DFT results

- AuC₂Hf₄Zn (space group P6̄m2, no. 187): DFT (r2SCAN) G 78.3 GPa, modulus of elasticity 200 GPa, ν 0.28, mass density 12.7 g/cm³, bulk modulus B 148 GPa, universal elastic anisotropy index 0.26
- PtTa₂Te₆ (space group C2/m, no. 12): r2SCAN+rVV10 Pt 5d contribution to N(EF) in states per eV per Pt atom 0.13, Ta 5d contribution to N(EF) in states per eV per Ta atom 0.47, Te 5s contribution to N(EF) in states per eV per Te atom 0.005, Te 5p contribution to N(EF) in states per eV per Te atom 0.13